[PET-OMAD-S (machine-learned potential)] SnSi2Ge3 (Pmn21): cell volume (Z = 2) = 280.6 Å³
[DFT-HSE06] WAlS4 (No. 65): cell volume V (12 atoms) = 226.9 Å³
[DFT-HSE06] Mg3Si2 (No. 127): cell volume V = 190.9 Å³, number of atoms in the cell = 10
[r²SCAN+rVV10] CaGa2Br5Cl (Pnma): volume of the conventional unit cell = 1050 Å³, number of formula units Z = 4
[EAM (force field)] NiCu3 (No. 166): volume of the unit cell (hexagonal axes) = 139.2 Å³, number of atoms in the cell = 12
[DFT-r2SCAN] Zr2FePt3Si4 (P-4m2): unit-cell volume (Z = 1) = 156.0 Å³
[r²SCAN+rVV10] GaSbTe2 (No. 166): cell volume (hexagonal axes) = 345.6 Å³, number of formula units Z = 3
[PBEsol+D3(BJ)] CsRbLi4I6 (No. 12): cell volume V (Z = 2) = 794.3 Å³
[MACE-MPA-0 (machine-learned potential)] MnP-type NiSi: unit cell volume (8 atoms) = 96.61 Å³, volume per atom = 12.08 Å³
[DFT-r2SCAN] Mg3CuAg2In3 (P-62m): volume of the unit cell (9 atoms) = 175.4 Å³
[DFT-PBEsol] In3La (No. 221): volume of the unit cell = 104.7 Å³, number of atoms in the cell = 4
[BEEF-vdW] rock-salt RbF (No. 225): unit cell volume (Z = 4) = 198.2 Å³
[DFT-PBEsol] MgGe2O5 (No. 63): unit cell volume = 342.7 Å³, number of atoms in the cell = 32
[PET-OMat-S (machine-learned potential)] WTiSiC3 (No. 156): volume of the conventional unit cell = 73.58 Å³, number of formula units Z = 1
[DFT-PBEsol] Hf3Te2Se (No. 155): unit cell volume (hexagonal axes, Z = 3) = 385.6 Å³, volume per atom = 21.42 Å³
[DFT-PBEsol] Pb7Bi2 (No. 162): unit-cell volume (9 atoms) = 270.6 Å³